First-principles data

compound	space group	system	theory	result
chromium sulfide chloride	P3m1	2 GPa	PBEsol+DMFT	calculated band gap 1.32 eV
BaLaNiAsO6	Cm	-	DFT-HSE06	calculated band gap 3.57 eV
(118)-oriented LiBa2GaP2Se surface	I-4m2	-	DFT-r2SCAN	surface energy 0.59 J/m2
Hf3NbC2N2	Cmmm	-	HISS+SOC	calculated band gap 0.00 eV